First-principles data

Pd3RhSr2Ge4 (P-4m2, tetragonal)
functional: r2SCAN
volume of the conventional unit cell (10 atoms): 194.8 Å³
volume per atom: 19.48 Å³

Cu2BaO2 (I4_1/amd, tetragonal)
functional: r²SCAN+D3(BJ)
volume of the conventional unit cell (20 atoms): 323.8 Å³

Fe3Sb2 (P-6m2, hexagonal)
functional: r²SCAN+rVV10
volume of the conventional unit cell: 83.35 Å³
number of atoms in the cell: 5

cubic CsPbBr3 (Pm-3m)
functional: PBEsol
volume of the conventional unit cell (Z = 1): 202.0 Å³

TaCuLi2Se4 (Pma2, orthorhombic)
functional: r²SCAN+rVV10
volume of the conventional unit cell (Z = 2): 423.0 Å³
volume per atom: 26.44 Å³

Ga2AsBi (P-4m2, tetragonal)
functional: r2SCAN
volume of the conventional unit cell (4 atoms): 90.75 Å³
volume per atom: 22.69 Å³

In2Zn4CuLiTe8 (P-42m, tetragonal)
functional: r²SCAN+rVV10
volume of the conventional unit cell (Z = 1): 471.8 Å³
volume per atom: 29.49 Å³

PdLaAs (Cmcm, orthorhombic)
functional: PBEsol
volume of the conventional unit cell: 259.9 Å³
number of formula units Z: 4

Ga4Au4Ca3 (Immm, orthorhombic)
functional: r2SCAN
volume of the conventional unit cell (22 atoms): 473.7 Å³
volume per atom: 21.53 Å³

WNbSi4 (C2/m, monoclinic)
functional: PET-MAD-S 1.6 (machine-learned potential)
volume of the conventional unit cell: 166.7 Å³
number of atoms in the cell: 12

B2 ZnEr
functional: CHGNet 0.3.0 (machine-learned potential)
volume of the conventional unit cell (2 atoms): 44.20 Å³

Sc2TeS (R3m, rhombohedral)
functional: r2SCAN
volume of the conventional unit cell (hexagonal axes): 254.2 Å³
number of formula units Z: 3